hexagonal Ge2Sb2Te5; r2SCAN + SOC (remark: The undoped crystal's own electrons and holes change the coefficient by 10 μV/K or more up to 10¹⁸ per cm³ at 300 K, up to 10¹⁹ at 600 K and up to 10²⁰ at 900 K, and the second set's often at heavier doping and lower temperature too. Those values hang on the gap, and on giving electrons and holes the same relaxation time. r2SCAN usually makes a gap too narrow. HSE06 gives these bands a gap of 0.25 eV); intrinsic charge-carrier density (n_i, 300 K): 3.3e+17 cm⁻³; intrinsic charge-carrier density (n_i, 600 K): 4.6e+18 cm⁻³; intrinsic charge-carrier density (n_i, 900 K): 2.1e+19 cm⁻³
WO3 (Pnma, No. 62); r2SCAN + SOC (remark: The undoped crystal's own electrons and holes change the coefficient by 10 μV/K or more up to 10¹⁹ per cm³ at 900 K, and the second set's often at heavier doping and lower temperature too. Those values hang on the gap, and on giving electrons and holes the same relaxation time. r2SCAN usually makes a gap too narrow. HSE06 gives these bands a gap of 1.95 eV); intrinsic charge-carrier density (n_i, 900 K): 3e+17 cm⁻³
ZrS2 (P6_3mc, No. 186); r2SCAN + SOC (remark: The undoped crystal's own electrons and holes change the coefficient by 10 μV/K or more up to 10¹⁸ per cm³ at 900 K, and the second set's often at heavier doping and lower temperature too. Those values hang on the gap, and on giving electrons and holes the same relaxation time. r2SCAN usually makes a gap too narrow. HSE06 gives these bands a gap of 1.77 eV); intrinsic charge-carrier density (n_i, 600 K): 1.5e+15 cm⁻³; intrinsic charge-carrier density (n_i, 900 K): 1.6e+17 cm⁻³
BeSnAsP (Cc); r2SCAN + SOC (remark: The undoped crystal's own electrons and holes change the coefficient by 10 μV/K or more up to 10¹⁸ per cm³ at 900 K, and the second set's often at heavier doping and lower temperature too. Those values hang on the gap, and on giving electrons and holes the same relaxation time. r2SCAN usually makes a gap too narrow. HSE06 gives these bands a gap of 1.34 eV); intrinsic charge-carrier density (n_i, 600 K): 3.2e+15 cm⁻³; intrinsic charge-carrier density (n_i, 900 K): 1.6e+17 cm⁻³